Simulation summary

orthorhombic CoSmO3; r2SCAN+U; rigidity modulus 106 GPa; Young's modulus of elasticity 271 GPa; Poisson coefficient 0.28; density 8.08 g cm⁻³; incompressibility K 205 GPa; A^U 0.44; vs experiment: density 8.04 g/cm³ (perovskite, from unit-cell volume)
Ru2CeP2 in I4/mmm, no. 139; DFT-r2SCAN; Ce 5d partial density of states at the Fermi level per eV per Ce atom 0.40; Ce 4f partial density of states at the Fermi level per eV per Ce atom 1.56; Ru 4d partial density of states at the Fermi level per eV per Ru atom 0.35; P 3p partial density of states at the Fermi level per eV per P atom 0.12
Rb2As3 in Fmmm, no. 69, valence-band holes; HSE06 + spin-orbit coupling; thermopower S with 1e+18 carriers/cm³ at 900 K 467 μV/K; thermopower S with 1e+19 carriers/cm³ at 900 K 394 μV/K; thermopower S with 1e+20 carriers/cm³ at 900 K 210 μV/K; thermopower S with 1e+21 carriers/cm³ at 900 K 70 μV/K
hexagonal Rb3Sb; r2SCAN + spin-orbit coupling; valence-band spin-splitting energy 0.00 meV; spin-splitting coefficient αVB 0.00 eV Å; magnitude of the conduction-band spin splitting 0.00 meV; conduction-band spin-splitting constant α 0.00 eV Å
Y2NbCu6 in P6/mmm; DFT-r2SCAN; formation enthalpy -0.03 eV/atom
BaSb2F12 in P-1, no. 2, hydrogen interstitial; r2SCAN+rVV10 with HSE06 band edges; full width at half maximum of the emission band at 300 K for hole capture at charge 0 0.93 eV
Pu3Cl7F in Cm, no. 8; r2SCAN+rVV10; N(EF) including spin-orbit coupling 0.70 per eV per atom
Ag2Se in P4/nmm, no. 129; r2SCAN+rVV10; in-plane (ab) hole effective mass 0.38 m_0; c-axis hole mass mh,c 0.51 m_0; vs experiment: Ag2Se (P212121): hole mass 0.54 m_e
Pt3MnLa2As4 in P-4m2, no. 115, AFM, alternating (100) planes; DFT-r2SCAN; theoretical electronic band gap 0.00 eV
Zr5Si in Cmmm, no. 65; DFT-r2SCAN; real dielectric function ε1(633 nm) -2.3; dielectric loss factor ε″ at 633 nm wavelength 25
Mn2BaAsN2 in P-1, no. 2; DFT-r2SCAN; elastic stiffness constant C45 3.0 GPa; elastic stiffness constant C46 2.2 GPa; elastic stiffness constant C56 -4.0 GPa
GaNi2La2As in P-6m2, no. 187; SevenNet-l3i5 (machine-learned potential); min. optical phonon freq. at Γ (imag. as negative) 45.92 1/cm
ZnMnBaP in P4/nmm, no. 129; r2SCAN+rVV10; CIE 1976 lightness 69; a* value 2; b* value -2; colour coordinate C* (CIELAB) 2
Au2ScHgSi2 in P-6m2, no. 187, biaxially strained by +1.5% in the (0001) plane; DFT-PBEsol; min. optical phonon freq. at Γ (imag. as negative) 66.72 1/cm
Ir(111)/1L phosphorene contact; r2SCAN+rVV10 with HSE06 band edges (remark: the sheet didn't stay whole; this method failed a lab check: a barrier's change between two contacts, against spectra); n-type Schottky barrier 0.372 eV; p-type Schottky barrier 1.145 eV
Ni2EuP4 in Fddd, no. 70; DFT-r2SCAN; K0 116 GPa
Y2O2Te in I4/mmm, no. 139, biaxially strained by +2% in the (110) plane; optB88-vdW; mh* (harmonic average over directions) 0.448 m_0; energy relative to the unstrained structure 7.642 meV per atom; mean biaxial stress (tension positive) 3.150 GPa
La3Ni3Zn in Cmcm; DFT-r2SCAN; elastic stiffness constant C44 21.3 GPa; elastic stiffness constant C55 0.6 GPa; elastic stiffness constant C66 12.7 GPa
AlMnBr6 in C2/m, no. 12; r2SCAN+U+rVV10; NN Al–Br separation 2.44 Å; NN Mn–Br separation 2.49 Å
hexagonal Sm(0001)/SiO2(100) (I-42d) Schottky contact; r2SCAN+rVV10 with HSE06 band edges (remark: this method failed a lab check: a barrier's change between two metals on one substrate; 4f levels left out); n-type Schottky barrier 2.17 eV; p-type Schottky barrier 5.66 eV
film of cubic RbF(100) on cubic RbCaF3(100); r2SCAN+rVV10 with HSE06 band edges; valence band offset (RbF relative to RbCaF3) 0.0920 eV; conduction band offset (RbF relative to RbCaF3) -0.883 eV
EuFrF3 in Pm-3m, no. 221; DFT-r2SCAN; CIE 1976 lightness 37; a* value -5; b* value 22; colour coordinate C* (CIELAB) 22
IrRhCo2 in P4mm, no. 99; DFT-r2SCAN; closest Co–Co contact distance 2.41 Å; NN Co–Rh separation 2.59 Å; NN Co–Ir separation 2.60 Å
SiO2(amorphous)/HfO2(largely crystalline) with a layer of 50% Po–50% Y mixed oxide containing 3.6×10¹⁴ cations/cm²; DFT-r2SCAN (remark: a learned potential made the glass; this method failed its lab check); Δt (thickness added to the stack) 1.444 Å; formation energy per cation from the crystalline oxide -0.100 eV
MoNb6Ta in Cmmm, no. 65; DFT-r2SCAN; Mo quadrupolar coupling constant CQ (absolute value) 0.360 MHz; highest-frequency Mo NQR line 0.101 MHz
Bi3AgTe5 in C2/m, no. 12; r2SCAN+rVV10; B/G 2.40; P-wave velocity VP 2.75 km/s; vt 1.42 km/s; average sound velocity 1.59 km/s; Debye characteristic temperature 148 K; lower limit of lattice thermal conductivity 0.30 W/(m·K)
Pt7Rh16Sc in Cm, no. 8, dilute Sc impurity; DFT-r2SCAN (remark: with the Sc on Rh); dopant heat of solution ΔH_sol -3.12 eV; dissolution energy per dopant atom at saturation 1.23 eV; ΔV per solute atom 3.8 Å3; vacancy–solute binding energy Eb 0.06 eV
ε-InAu3; DFT-r2SCAN; rms displacement of Au along the a axis at 298 K 0.135 Å; root mean square displacement (RMSD) of Au along the crystallographic b axis at 298 K 0.153 Å; 298 K rms displacement ⟨u_c²⟩^(1/2) of gold atoms 0.146 Å; rms displacement of In along the a axis at 298 K 0.114 Å; root mean square displacement (RMSD) of In along the crystallographic b axis at 298 K 0.126 Å; 298 K rms displacement ⟨u_c²⟩^(1/2) of indium atoms 0.134 Å
Ti3Zn2O8 in P6_3mc, no. 186; DFT-r2SCAN; elastic stiffness constant C11 352 GPa; elastic stiffness constant C12 137 GPa; elastic stiffness constant C13 94.8 GPa; elastic stiffness constant C33 198 GPa; elastic stiffness constant C44 23.8 GPa
ScNbMnFe in P42/mmc, +3% biaxial strain in the (001) plane; DFT-PBEsol; net magnetic moment μ 0.14 μ_B/atom
ULi3S4 in I4/mmm, no. 139; DFT-r2SCAN; electron density-of-states effective mass 7.3 m_0; Nc at 300 K 4.9e+20 cm^-3; gap to the next-higher conduction band in the same spin channel 0.00 eV; mh* (DOS) 36 m_0; effective valence band density of states (300 K) 5.3e+21 cm^-3; spacing between the uppermost valence band and the next one of like spin 0.09 eV
Nb2Sr2O7 in Cmcm, no. 63; DFT-PBEsol; formation enthalpy -3.05 eV/atom